DFT results

NbSnTi₂ (P4₂/mmc) by DFT (r2SCAN) (remark: the magnetic order is undecided) -> net magnetic moment μ 0.45 Bohr magnetons per atom
C₂₀H₃₂Cl₉In₃P₄ (P1) by r2SCAN+rVV10 shifted to the HSE06 gap -> refractive index at 35° from [001] at a wavelength of 589 nm 1.69, refractive index at 589 nm in a direction 52° from the b axis 1.82, refractive index at 589 nm in a direction 44° from the b axis 1.82
PSbSr₂Zn (Cmc2₁), T/K = 600 by r2SCAN+rVV10 -> lattice thermal conductivity along the a axis 1.7 W/m-K, κ_L along b 0.77 W/m-K, lattice thermal conductivity along the c axis 0.87 W/m-K
Bi₈S₂₀Se₆W₇ (P3) by r2SCAN+rVV10 -> average volume per atom 24.0 Å^3/atom
F₆Na₂W (P4₂/mnm) by r2SCAN+U -> N_v at 300 K 4.5e+20 per cm³, energy separation to the next valence band of the same spin 0.00 eV
ordered Ta₀.₃₇₅Nb₀.₆₂₅ (P4/mmm) by DFT (r2SCAN) -> bulk elastic modulus 184 GPa
Er₂Se₆TbTl₃ (C2/m) by r2SCAN+rVV10 -> out-of-plane hole effective mass (⊥ ab) 0.16 m₀, hole eff. mass (b direction) 0.46 m₀, a-axis hole effective mass 0.46 m₀
CuGaZn₃(010) surface (Cmcm), slab thickness = 11.5 Å by DFT-LDA (remark: doubtful: it includes the strain energy of another functional's geometry) -> E_surf 1.60 J/m²
Ba₂CaO₆W(101) surface (I4/m) by r2SCAN+U -> E_surf 1.17 J/m²
CaYMo2O6 (Pm) by r2SCAN+U -> largest local spin moment inside an integration sphere 1.65 Bohr magnetons
KReO4 (I41/a) by DFT (r2SCAN) -> elastic shear modulus 13.8 GPa, modulus of elasticity 35.0 GPa, Poisson's ratio 0.27, D_calc 4.73 g/cm^3, K 25.5 GPa, elastic anisotropy index Aᵁ 0.32 [measured: density 4.68 g/cm³ (tetragonal), bulk modulus 18 GPa]
SbSc₂Se (Pnma) by DFT (r2SCAN) -> plasma frequency ω_p 2.06 eV, v_F,rms 2.96 ×10⁵ m/s, figure of merit ρ_0λ 35.8 ×10⁻¹⁶ Ω m², minimum unscreened plasma frequency 1.51 eV, largest principal value of ω_p 2.36 eV, resistivity scaling figure of merit ρλ for the best axis 26.4 ×10⁻¹⁶ Ω m²
Cd2ZnTe2Se (Cmc21), Te on Se's site, in the growth that favours it most by r2SCAN+rVV10 with HSE06 band edges -> defect formation energy at mid-gap -0.07 eV
Bi₈La₄Ni₃ (P-4m2) by r2SCAN+rVV10 -> unscreened free-carrier plasma energy ħω_p 3.59 eV, lowest principal unscreened plasma frequency 1.10 eV, lowest-energy plasmon 13.45 eV, solar energy absorption of an opaque layer 43 %, daylight transmittance of a 10 nm film 39 %, width of the hyperbolic region 0.00 eV
Mo₂Ta (Fd-3m) by hybrid DFT (HSE06) -> ΔE_f 0.02 eV atom⁻¹
Ba₂O₆ScU (Fm-3m) by r2SCAN+U -> EFG V_zz (Ba) 0.00 ×10²¹ V/m², EFG V_zz (Sc) 0.00 ×10²¹ V/m², EFG V_zz (U) 0.00 ×10²¹ V/m², EFG V_zz (O) -0.65 ×10²¹ V/m², asymmetry parameter of the electric field gradient at O 0.00, modulus of the oxygen nuclear quadrupole coupling e²Qq/h 0.400 MHz
TaVIr2O8 (Immm), +0.5% biaxial strain in the (001) plane by optB88-vdW -> near-Fermi-level density of states (DOS, window half-width ≈ 0.4 eV) 0.398 states/eV per atom, DOS spin polarization near E_F 29.60 %, largest local spin magnetic moment μ_spin 1.088 Bohr magnetons
C₁₃H₉NO₃ (P-1) by r2SCAN+rVV10 shifted to the HSE06 gap -> static index of refraction (electronic only) 1.87, high-frequency dielectric constant 3.48, n at 589 nm 1.97, Δn (long-wavelength limit) 0.523, Δn at 589 nm 0.716, threshold energy for direct absorption of 1 per micrometer 3.22 eV
Ca3RuN3 (P63/m) by DFT (r2SCAN) -> modulus of the ruthenium nuclear quadrupole coupling e²Qq/h 44.2 MHz, highest NQR transition frequency for Ru 12.9 MHz, EFG V_zz (N) -2.93 ×10²¹ V/m², asymmetry parameter of the electric field gradient at N 0.49, modulus of the nitrogen nuclear quadrupole coupling e²Qq/h 1.45 MHz, highest NQR transition frequency for N 1.26 MHz
BaMn(SO4)2 (R-3), at 600 K by r2SCAN+U -> cubic anharmonicity of the forces at classical thermal amplitudes as a percentage of the harmonic term 18, Γ_4ph as a percentage of Γ_total for heat-carrying phonons 21, percentage contribution of tunneling to thermal conductivity 35
Be₄C₅Hf₃ (R-3m) by linear response in r2SCAN -> EPC constant λ calculated with r2SCAN 0.20
Ag₂YZn₅ (Immm) by DFT (r2SCAN) -> EFG V_zz (Y) -5.12 ×10²¹ V/m², asymmetry parameter of the electric field gradient at Y 0.69, EFG V_zz (Ag) -6.97 ×10²¹ V/m², asymmetry parameter of the electric field gradient at Ag 0.54
orthorhombic Bi₄O₁₅SrTi₄ by DFT (r2SCAN) -> ΔE_f -2.53 eV atom⁻¹
NbSb₂Sn₂Ti (P4mm) by DFT (r2SCAN) -> titanium 3d density of states at the Fermi energy per eV per titanium atom 0.80, niobium 4d density of states at the Fermi energy per eV per niobium atom 0.63, tin 5s density of states at the Fermi energy per eV per tin atom 0.012, tin 5p density of states at the Fermi energy per eV per tin atom 0.12, antimony 5s density of states at the Fermi energy per eV per antimony atom 0.008, antimony 5p density of states at the Fermi energy per eV per antimony atom 0.13
ZnC₈O₄F₄·4H₂O (P-1) by r2SCAN and r2SCAN+rVV10 -> high-frequency dielectric constant 2.63, ionic permittivity 2.02, n 1.62, birefringence magnitude 0.278, sub-bandgap reflectance 0.056, α_e 22.5 Å³ per formula unit
Al₂LuNi (Cmcm) by PBEsol+DMFT -> highest long-lived on-site d-electron moment in the paramagnetic (PM) phase 0.000 Bohr magnetons, instantaneous d-shell moment (maximum over sites) 0.981 Bohr magnetons, mass enhancement m*/m 1.044
CuInMg₃ (C2/m) by DFT (r2SCAN) -> plasma frequency ω_p 6.01 eV, v_F,rms 9.36 ×10⁵ m/s, figure of merit ρ_0λ 13.6 ×10⁻¹⁶ Ω m², minimum unscreened plasma frequency 5.12 eV, largest principal value of ω_p 6.92 eV, resistivity scaling figure of merit ρλ for the best axis 10.7 ×10⁻¹⁶ Ω m²
C14 Laves phase Fe₂Nb (P6₃/mmc) by PBEsol+DMFT at 600 K with a fixed double counting -> magnetic-ion character at the poorer band edge in DMFT, set to 0 if gapless or if a wide band determines the gap 0.00 %
CrF₆Ga (R-3), lattice fixed to that of CrAlF₆ by RS-DDH -> net magnetic moment μ 0.38 Bohr magnetons per atom
Ru₅Ti₄Zn (P4/mmm) by DFT (r2SCAN) -> avg. Bader charge (Ti) 1.45 e, avg. Bader charge (Ru) -1.21 e, avg. Bader charge (Zn) 0.24 e
Na3Mg2SbS6 (C2/m) by DFT (r2SCAN) -> elastic stiffness C44 29.2 GPa, elastic stiffness C55 30.8 GPa, elastic stiffness C66 37.9 GPa, elastic stiffness C15 -3.9 GPa, elastic stiffness C25 4.3 GPa, elastic stiffness C35 0.0 GPa
AsPt₄Si₂Sr₂ (I-4m2) by DFT (r2SCAN) -> interband part of Im ε(ω) at a photon energy of 0.5 eV 42, interband part of Im ε(ω) at a photon energy of 0.75 eV 41, interband part of Im ε(ω) at a photon energy of 1 eV 34, interband part of Im ε(ω) at a photon energy of 1.25 eV 27, interband part of Im ε(ω) at a photon energy of 1.5 eV 20, interband part of Im ε(ω) at a photon energy of 2 eV 15